Calculated properties

formula  space group  method  remark  result
TiPtCuAl₃  Amm2  DFT-PBEsol  -  unit cell volume (Z = 2) 172.3 Å³; volume per atom 14.35 Å³
Sn2Se3  Pnma  r2SCAN+rVV10  -  cell volume (Z = 4) 539.2 Å³
CuPt-ordered InGaP2  R3m  MACE-MPA-0 (machine-learned potential)  -  conventional cell volume (hexagonal axes) 286.6 Å³; number of atoms in the cell 12; volume per atom 23.88 Å³
Fe₃SbO₇  R3m  DFT-PBE  -  unit cell volume (hexagonal axes) 443.8 Å³; number of formula units Z 3
Sr₂H₃Br  P-3m1  DFT-PBEsol  -  cell volume 103.8 Å³; number of formula units Z 1
Ba5Ta4O15  P-3m1  DFT-HSE06  -  unit cell volume (24 atoms) 343.7 Å³; volume per atom 14.32 Å³
Sr₄ON₂  Cmc2₁  DFT-r2SCAN  -  unit cell volume (28 atoms) 559.4 Å³
DyNi2P2  I4/mmm  DFT-r2SCAN  -  volume of the conventional unit cell 138.4 Å³; number of formula units Z 2
Ga₄TeSeS₂  Cm  DFT-PBEsol  -  cell volume V 356.7 Å³; number of formula units Z 2
hcp Al  P6₃/mmc  PET-MAD-S 1.6 (machine-learned potential)  -  conventional cell volume (2 atoms) 32.02 Å³
Zn₃O₂Se  Pca2₁  r2SCAN+rVV10  -  volume of the unit cell 347.5 Å³; number of atoms in the cell 24
Ga₂GeTe  I-42d  DFT-r2SCAN  -  cell volume (Z = 4) 424.3 Å³; volume per atom 26.52 Å³
SrIn₄  C2/m  DFT-r2SCAN  -  volume of the unit cell (Z = 4) 569.2 Å³
perovskite RbMnF3  Pm-3m  DFT-PBE  -  cell volume 78.90 Å³; number of atoms in the cell 5; volume per atom 15.78 Å³
LiSnBr3  R3c  DFT-r2SCAN  -  unit cell volume (hexagonal axes, Z = 6) 908.7 Å³
VCr₇  Pm-3  DFT-PBEsol  -  cell volume V (8 atoms) 92.17 Å³; volume per atom 11.52 Å³
Al₆P₅As  Pmm2  PET-MAD-S 1.6 (machine-learned potential)  -  unit cell volume 250.7 Å³; number of formula units Z 1; volume per atom 20.89 Å³
C40 CrSi2  P6222  MS2  -  cell volume 104.3 Å³; number of atoms in the cell 9; volume per atom 11.59 Å³
Al₄TaNb₃O₁₆  Immm  DFT-PBEsol  -  unit cell volume (48 atoms) 495.1 Å³
Pt₄Co₄Ga  I4/mmm  DFT-PBEsol  -  unit cell volume 233.9 Å³; number of atoms in the cell 18
TiFe₃PtNi  Amm2  DFT-PBEsol  doubtful  cell volume (Z = 2) 146.5 Å³
Sc6Zn2CO  Fm-3m  DFT-r2SCAN  -  unit cell volume 690.6 Å³; number of atoms in the cell 40
Al3As2Sb  Cm  DFT-r2SCAN  -  unit cell volume 598.6 Å³; number of formula units Z 4
Zr₃In₂Si  P4/mmm  r2SCAN+SOC  -  unit-cell volume 123.1 Å³; number of formula units Z 1
IrPdSi₂  Pmc2₁  TM  -  volume of the unit cell (Z = 2) 114.1 Å³
BaMgO2  R-3m  DFT-r2SCAN  -  volume of the conventional unit cell (hexagonal axes) 176.8 Å³; number of atoms in the cell 12
skippenite (Bi₂TeSe₂)  -  r2SCAN+rVV10  -  cell volume V (hexagonal axes, 15 atoms) 464.1 Å³
NaCo2ScO6  Pmc21  DFT-r2SCAN  -  unit cell volume (Z = 2) 185.0 Å³; volume per atom 9.250 Å³
Al₆PAs₅  R3  DFT-r2SCAN  -  volume of the conventional unit cell (hexagonal axes) 808.3 Å³; number of formula units Z 3; volume per atom 22.45 Å³
Ga₂TaTe₅  P-1  r2SCAN+rVV10  -  cell volume V 1987 Å³; number of formula units Z 8
Cu₃Ga  P6₃/mmc  PW91  -  cell volume V 101.6 Å³; number of formula units Z 2
calcite-type InBO₃  R-3c  AM05  -  volume of the unit cell (hexagonal axes, Z = 6) 317.1 Å³